Crystal	Space group	System	Theory	Remark	Result
rhombohedral MgZnTeSe	#160	Li replacing Mg, in the growth that favours it most	r2SCAN+rVV10 with HSE06 band edges	-	E<sub>f</sub>(q = 0, E<sub>F</sub> = E<sub>VBM</sub>) 0.88 eV; E<sub>f</sub>(q = -1, E<sub>F</sub> = E<sub>VBM</sub>) 0.99 eV
tetragonal barium calcium tungsten oxide	#87	Li replacing Ca, in the growth that favours it most	r2SCAN with HSE06 band edges	-	E<sub>f</sub>(q = +1, E<sub>F</sub> = E<sub>VBM</sub>) 0.17 eV; E<sub>f</sub>(q = 0, E<sub>F</sub> = E<sub>VBM</sub>) 0.96 eV; E<sub>f</sub>(q = -1, E<sub>F</sub> = E<sub>VBM</sub>) 1.87 eV
tetragonal BaSi<sub>2</sub>P<sub>2</sub>	#105	interstitial H atom, in the growth that favours it most	r2SCAN with HSE06 band edges	-	E<sub>f</sub>(q = +1, E<sub>F</sub> = E<sub>VBM</sub>) 0.74 eV; E<sub>f</sub>(q = -1, E<sub>F</sub> = E<sub>VBM</sub>) 2.46 eV
monoclinic Ba<sub>2</sub>Sr<sub>3</sub>As<sub>4</sub>	#14	Te replacing As, site 4e at 0.4 0.53 0.68, in the growth that favours it most	r2SCAN+rVV10 with HSE06 band edges	further charges may be stable	E<sub>f</sub>(q = +1, E<sub>F</sub> = E<sub>VBM</sub>) -0.28 eV
Mg2V2O7	P-1	F on O's site, site 2i at 0.13 0.46 0.79, in the growth that favours it most	r2SCAN with HSE06 band edges	-	E<sub>f</sub>(q = +1, E<sub>F</sub> = E<sub>VBM</sub>) -2.44 eV; E<sub>f</sub>(q = 0, E<sub>F</sub> = E<sub>VBM</sub>) 0.35 eV; E<sub>f</sub>(q = -1, E<sub>F</sub> = E<sub>VBM</sub>) 4.52 eV
wolframite-type scandium orthotantalate	#13	O self-interstitial, in the growth that favours it most	r2SCAN with HSE06 band edges	-	E<sub>f</sub>(q = +2, E<sub>F</sub> = E<sub>VBM</sub>) 0.99 eV; E<sub>f</sub>(q = +1, E<sub>F</sub> = E<sub>VBM</sub>) 1.78 eV; E<sub>f</sub>(q = 0, E<sub>F</sub> = E<sub>VBM</sub>) 2.91 eV; E<sub>f</sub>(q = -1, E<sub>F</sub> = E<sub>VBM</sub>) 5.88 eV; E<sub>f</sub>(q = -2, E<sub>F</sub> = E<sub>VBM</sub>) 8.06 eV
hexagonal La<sub>3</sub>CuSiSe<sub>7</sub>	#173	Se-site vacancy, site 6c at 0.11 0.58 0.73, in the growth that favours it most	r2SCAN+rVV10 with HSE06 band edges	further charges may be stable	E<sub>f</sub>(q = +2, E<sub>F</sub> = E<sub>VBM</sub>) -0.04 eV; E<sub>f</sub>(q = +1, E<sub>F</sub> = E<sub>VBM</sub>) 0.95 eV; E<sub>f</sub>(q = 0, E<sub>F</sub> = E<sub>VBM</sub>) 1.56 eV
La2NBr2F	Ibam	O on N's site, in the growth that favours it most	r2SCAN with HSE06 band edges	further charges may be stable	E<sub>f</sub>(q = +1, E<sub>F</sub> = E<sub>VBM</sub>) -3.31 eV
monoclinic CaMgGe<sub>2</sub>O<sub>6</sub>	#15	Mn replacing Mg, in the growth that favours it most	r2SCAN with HSE06 band edges	-	E<sub>f</sub>(q = +2, E<sub>F</sub> = E<sub>VBM</sub>) -4.71 eV; E<sub>f</sub>(q = +1, E<sub>F</sub> = E<sub>VBM</sub>) -2.90 eV; E<sub>f</sub>(q = 0, E<sub>F</sub> = E<sub>VBM</sub>) -0.03 eV
alphaII-oxovanadium(V) phosphate	-	F replacing O, site 8g at 0.05 0.73 0.78, in the growth that favours it most	r2SCAN+rVV10 with HSE06 band edges	further charges may be stable	E<sub>f</sub>(q = +1, E<sub>F</sub> = E<sub>VBM</sub>) -1.44 eV; E<sub>f</sub>(q = 0, E<sub>F</sub> = E<sub>VBM</sub>) 0.68 eV
hexagonal SrBe<sub>3</sub>O<sub>4</sub>	#190	Sr-site vacancy, in the growth that favours it most	r2SCAN with HSE06 band edges	further charges may be stable	E<sub>f</sub>(q = -1, E<sub>F</sub> = E<sub>VBM</sub>) 5.14 eV; E<sub>f</sub>(q = -2, E<sub>F</sub> = E<sub>VBM</sub>) 7.23 eV
BaAl2O(BO3)2	R32	O vacancy, site 18f at 0.03 0.57 0.93, in the growth that favours it most	r2SCAN with HSE06 band edges	-	E<sub>f</sub>(q = +2, E<sub>F</sub> = E<sub>VBM</sub>) -3.11 eV; E<sub>f</sub>(q = +1, E<sub>F</sub> = E<sub>VBM</sub>) -0.34 eV; E<sub>f</sub>(q = 0, E<sub>F</sub> = E<sub>VBM</sub>) 2.11 eV; E<sub>f</sub>(q = -1, E<sub>F</sub> = E<sub>VBM</sub>) 8.16 eV; E<sub>f</sub>(q = -2, E<sub>F</sub> = E<sub>VBM</sub>) 15.22 eV
Ti3O3N2	Cmcm	Tm on Ti's site, site 4c at 0 0.2 0.25, in equilibrium with the phases into which the crystal would decompose	r2SCAN with HSE06 band edges	-	E<sub>f</sub>(q = 0, E<sub>F</sub> = E<sub>VBM</sub>) 3.54 eV; E<sub>f</sub>(q = -1, E<sub>F</sub> = E<sub>VBM</sub>) 3.54 eV
orthorhombic In<sub>2</sub>AlN<sub>3</sub>	#36	C replacing N, site 8b at 0.15 0.18 0.6, in equilibrium with the phases into which the crystal would decompose	r2SCAN with HSE06 band edges	-	E<sub>f</sub>(q = +2, E<sub>F</sub> = E<sub>VBM</sub>) 2.94 eV; E<sub>f</sub>(q = 0, E<sub>F</sub> = E<sub>VBM</sub>) 3.58 eV; E<sub>f</sub>(q = -1, E<sub>F</sub> = E<sub>VBM</sub>) 4.81 eV
BaTaF7	Pa-3	O_F, 24d (0.1, 0.13, 0.77), at the defect's most favourable chemical potentials	r2SCAN with HSE06 band edges	-	E<sub>f</sub>(q = +2, E<sub>F</sub> = E<sub>VBM</sub>) -0.97 eV; E<sub>f</sub>(q = +1, E<sub>F</sub> = E<sub>VBM</sub>) -0.21 eV; E<sub>f</sub>(q = 0, E<sub>F</sub> = E<sub>VBM</sub>) 1.76 eV; E<sub>f</sub>(q = -1, E<sub>F</sub> = E<sub>VBM</sub>) 5.63 eV
FeSbS	P21/c	Se on S's site, in the growth that favours it most	r2SCAN with HSE06 band edges	-	E<sub>f</sub>(q = 0, E<sub>F</sub> = E<sub>VBM</sub>) 0.15 eV
orthorhombic divanadium pentoxide	#63	interstitial Li atom, in equilibrium with the phases into which the crystal would decompose	r2SCAN+rVV10 with HSE06 band edges	-	E<sub>f</sub>(q = +1, E<sub>F</sub> = E<sub>VBM</sub>) -1.84 eV; E<sub>f</sub>(q = 0, E<sub>F</sub> = E<sub>VBM</sub>) 0.95 eV; E<sub>f</sub>(q = -1, E<sub>F</sub> = E<sub>VBM</sub>) 5.52 eV
LaTmO3	Pnma	interstitial La, in the growth that favours it most	r2SCAN with HSE06 band edges	further charges may be stable	E<sub>f</sub>(q = -3, E<sub>F</sub> = E<sub>VBM</sub>) 22.82 eV
monoclinic bismuth diselenide	#12	Bi-site vacancy, in the growth that favours it most	r2SCAN+rVV10 with HSE06 band edges	further charges may be stable	E<sub>f</sub>(q = +3, E<sub>F</sub> = E<sub>VBM</sub>) 1.51 eV; E<sub>f</sub>(q = +1, E<sub>F</sub> = E<sub>VBM</sub>) 0.51 eV; E<sub>f</sub>(q = -1, E<sub>F</sub> = E<sub>VBM</sub>) 2.38 eV; E<sub>f</sub>(q = -3, E<sub>F</sub> = E<sub>VBM</sub>) 3.13 eV
smithsonite (zinc(II) carbonate)	-	In replacing Zn, in the growth that favours it most	r2SCAN with HSE06 band edges	further charges may be stable	E<sub>f</sub>(q = +1, E<sub>F</sub> = E<sub>VBM</sub>) -2.73 eV
tetragonal GeSi<sub>3</sub>	#115	B replacing Ge, in the growth that favours it most	r2SCAN with HSE06 band edges	-	E<sub>f</sub>(q = 0, E<sub>F</sub> = E<sub>VBM</sub>) 1.10 eV; E<sub>f</sub>(q = -1, E<sub>F</sub> = E<sub>VBM</sub>) 1.12 eV
triclinic Te<sub>2</sub>O<sub>3</sub>F<sub>2</sub>	#2	Sb replacing Te, site 2i at 0.36 0.03 0.76, in the growth that favours it most	r2SCAN+rVV10 with HSE06 band edges	further charges may be stable	E<sub>f</sub>(q = +1, E<sub>F</sub> = E<sub>VBM</sub>) -0.48 eV; E<sub>f</sub>(q = -1, E<sub>F</sub> = E<sub>VBM</sub>) 2.79 eV
tetragonal Ba<sub>3</sub>Hf<sub>2</sub>O<sub>7</sub>	#139	Hf self-interstitial, in the growth that favours it most	r2SCAN with HSE06 band edges	-	E<sub>f</sub>(q = +4, E<sub>F</sub> = E<sub>VBM</sub>) -9.06 eV
tetragonal InGaN<sub>2</sub>	#122	Fe replacing Ga, in equilibrium with the phases into which the crystal would decompose	r2SCAN with HSE06 band edges	-	E<sub>f</sub>(q = 0, E<sub>F</sub> = E<sub>VBM</sub>) 0.47 eV